Computed values

Q: What does r2SCAN+rVV10 give for CuAu-ordered In<sub>0.5</sub>Ga<sub>0.5</sub>Sb?
A: The C<sub>V</sub> at 50 K is 20.6 J/(mol K), the C<sub>V</sub> at 100 K is 36.4 J/(mol K), the C<sub>V</sub> at 200 K is 45.6 J/(mol K), the C<sub>V</sub> at 298 K is 48.0 J/(mol K), the C<sub>V</sub> at 600 K is 49.4 J/(mol K) and the C<sub>V</sub> at 1000 K is 49.8 J/(mol K).

Q: What does r2SCAN+U give for Mg6FeO8 [Fm-3m]?
A: The C<sub>V</sub> at 50 K is 9 J/(mol K), the C<sub>V</sub> at 100 K is 61 J/(mol K), the C<sub>V</sub> at 200 K is 195 J/(mol K), the C<sub>V</sub> at 298 K is 270 J/(mol K), the C<sub>V</sub> at 600 K is 344 J/(mol K) and the C<sub>V</sub> at 1000 K is 363 J/(mol K).

Task: estimate the r2SCAN+rVV10 result for CdSnAsP [Cc].
Answer: C<sub>V</sub> at 50 K 34.8 J/(mol K), C<sub>V</sub> at 100 K 62.0 J/(mol K), C<sub>V</sub> at 200 K 85.6 J/(mol K), C<sub>V</sub> at 298 K 92.8 J/(mol K), C<sub>V</sub> at 600 K 98.0 J/(mol K) and C<sub>V</sub> at 1000 K 99.2 J/(mol K)

Q: What does r2SCAN+rVV10 give for Bi2OF4 [C2/c]?
A: The C<sub>V</sub> at 50 K is 39.9 J/(mol K), the C<sub>V</sub> at 100 K is 86.8 J/(mol K), the C<sub>V</sub> at 200 K is 135.8 J/(mol K), the C<sub>V</sub> at 298 K is 154.0 J/(mol K), the C<sub>V</sub> at 600 K is 168.7 J/(mol K) and the C<sub>V</sub> at 1000 K is 172.2 J/(mol K).

Q: What does r2SCAN+U give for BiCrAsO<sub>6</sub> [#5]?
A: The C<sub>V</sub> at 50 K is 27.9 J/(mol K), the C<sub>V</sub> at 100 K is 63.9 J/(mol K), the C<sub>V</sub> at 200 K is 126.0 J/(mol K), the C<sub>V</sub> at 298 K is 164.7 J/(mol K), the C<sub>V</sub> at 600 K is 206.1 J/(mol K) and the C<sub>V</sub> at 1000 K is 216.9 J/(mol K).

Task: estimate the DFT (r2SCAN) result for MoB3 [R-3m].
Answer: C<sub>V</sub> at 50 K 2.4 J/(mol K), C<sub>V</sub> at 100 K 13.2 J/(mol K), C<sub>V</sub> at 200 K 38.4 J/(mol K), C<sub>V</sub> at 298 K 58.0 J/(mol K), C<sub>V</sub> at 600 K 84.8 J/(mol K) and C<sub>V</sub> at 1000 K 93.6 J/(mol K)

Task: estimate the DFT (r2SCAN) result for Ca3N2 [R-3c].
Answer: C<sub>V</sub> at 50 K 14.0 J/(mol K), C<sub>V</sub> at 100 K 48.0 J/(mol K), C<sub>V</sub> at 200 K 90.5 J/(mol K), C<sub>V</sub> at 298 K 107.0 J/(mol K), C<sub>V</sub> at 600 K 120.0 J/(mol K) and C<sub>V</sub> at 1000 K 123.0 J/(mol K)
When Ca3N2 (Ia-3) is measured, the heat capacity is 113 J/(mol K) (single crystal, 298 K).

Q: What does DFT (r2SCAN) give for TbNbO4 [C2/c]?
A: The C<sub>V</sub> at 50 K is 18.0 J/(mol K), the C<sub>V</sub> at 100 K is 49.2 J/(mol K), the C<sub>V</sub> at 200 K is 91.2 J/(mol K), the C<sub>V</sub> at 298 K is 113.4 J/(mol K), the C<sub>V</sub> at 600 K is 138.0 J/(mol K) and the C<sub>V</sub> at 1000 K is 145.2 J/(mol K).